| Crystal | Space group | System | Method | Remark | Result |
|---|---|---|---|---|---|
| ZrCuSiAs-type LaZnAsO | - | V(Zn), Δμ at the growth limit of lowest defect ΔHf | r²SCAN with HSE06 band edges | - | E_form at the VBM (q = 0) 1.39 eV; E_form at the VBM (q = -1) 1.41 eV; E_form at the VBM (q = -2) 1.47 eV |
| Cd4SeS3 | Pmn21, No. 31 | S(i), Δμ at the growth limit of lowest defect ΔHf | r²SCAN+rVV10 with HSE06 band edges | - | E_form at the VBM (q = +2) 0.70 eV; E_form at the VBM (q = +1) 0.93 eV; E_form at the VBM (q = 0) 1.45 eV; E_form at the VBM (q = -1) 4.03 eV; E_form at the VBM (q = -2) 5.88 eV |
| Cu2InGaTe2Se2 | C2 | Se vacancy, in the growth that favours it most | r²SCAN+rVV10 with HSE06 band edges | - | E_form at the VBM (q = 0) 1.48 eV; E_form at the VBM (q = -1) 2.66 eV; E_form at the VBM (q = -2) 3.65 eV |
| Zn2SeS | P-4m2, No. 115 | N(S), Δμ at the growth limit of lowest defect ΔHf | r²SCAN with HSE06 band edges | - | E_form at the VBM (q = +1) 3.12 eV; E_form at the VBM (q = 0) 2.90 eV; E_form at the VBM (q = -1) 3.00 eV |
| B20 RuGe | P213, No. 198 | V(Ru), Δμ at the growth limit of lowest defect ΔHf | r²SCAN with HSE06 band edges | - | E_form at the VBM (q = 0) 1.16 eV; E_form at the VBM (q = -1) 1.17 eV; E_form at the VBM (q = -2) 1.20 eV |
| Rb3Tl2I5 | C2/m, No. 12 | Tl(Rb), 4i site at (0.2, 0, 0.8), under the growth conditions most favorable for the defect | r²SCAN+rVV10 with HSE06 band edges | further charges may be stable | E_form at the VBM (q = 0) 0.00 eV |
| Tl3BSe3 | P21/m, No. 11 | Se(i), Δμ at the growth limit of lowest defect ΔHf | r²SCAN+rVV10 with HSE06 band edges | - | E_form at the VBM (q = +2) 1.17 eV; E_form at the VBM (q = +1) 0.89 eV; E_form at the VBM (q = 0) 0.67 eV; E_form at the VBM (q = -1) 1.90 eV; E_form at the VBM (q = -2) 2.46 eV |
| Ca2V2O7 | C2/m, No. 12 | H(i), Δμ at the growth limit of lowest defect ΔHf | r²SCAN with HSE06 band edges | - | E_form at the VBM (q = +1) -2.28 eV; E_form at the VBM (q = 0) 1.06 eV; E_form at the VBM (q = -1) 5.92 eV |
| orthorhombic perovskite LaScO3 | - | V(Sc), Δμ at the growth limit of lowest defect ΔHf | r²SCAN with HSE06 band edges | - | E_form at the VBM (q = +3) 2.90 eV; E_form at the VBM (q = +2) 3.47 eV; E_form at the VBM (q = +1) 4.29 eV; E_form at the VBM (q = 0) 5.71 eV; E_form at the VBM (q = -1) 7.10 eV; E_form at the VBM (q = -3) 9.22 eV |
| ZnInGaO4 | R3m | Li on Zn's site, in the growth that favours it most | r²SCAN with HSE06 band edges | - | E_form at the VBM (q = 0) 2.13 eV; E_form at the VBM (q = -1) 2.94 eV |
| YGaS3 | Ama2, No. 40 | F(S), Wyckoff position 4b at (0.25, 0.39, 0.71), most favourable chemical potential limit for the defect | r²SCAN+rVV10 with HSE06 band edges | - | E_form at the VBM (q = +1) -0.26 eV; E_form at the VBM (q = 0) 1.62 eV; E_form at the VBM (q = -1) 3.64 eV |
| Mg2BrCl3 | R-3m | Pm on Mg's site, site 3a at 0 0 0, in the growth that favours it most | r²SCAN+rVV10 with HSE06 band edges | - | E_form at the VBM (q = +1) -3.34 eV; E_form at the VBM (q = 0) 1.66 eV; E_form at the VBM (q = -1) 7.86 eV; E_form at the VBM (q = -2) 14.53 eV |
| TeO3 | R-3c, No. 167 | Cu(i), Δμ from equilibrium with the host's decomposition products | r²SCAN with HSE06 band edges | further charges may be stable | E_form at the VBM (q = +3) -4.54 eV; E_form at the VBM (q = +2) -3.28 eV; E_form at the VBM (q = +1) -0.85 eV |
| SrSnTeO6 | P312, No. 149 | H(i), Δμ at the growth limit of lowest defect ΔHf | r²SCAN with HSE06 band edges | - | E_form at the VBM (q = +1) -2.25 eV; E_form at the VBM (q = -1) 5.39 eV |
| TiSi2O6 | C2/c, No. 15 | Si(Ti), Δμ at the growth limit of lowest defect ΔHf | r²SCAN with HSE06 band edges | - | E_form at the VBM (q = +2) 0.99 eV; E_form at the VBM (q = +1) 0.20 eV; E_form at the VBM (q = 0) 1.37 eV |
| inverse spinel MgGa2O4 | Imma, No. 74 | V(Ga), 4a site at x = 0, y = 0, z = 0, growth conditions giving the lowest defect formation energy | r²SCAN with HSE06 band edges | - | E_form at the VBM (q = +3) 4.81 eV; E_form at the VBM (q = -2) 9.27 eV; E_form at the VBM (q = -3) 12.28 eV |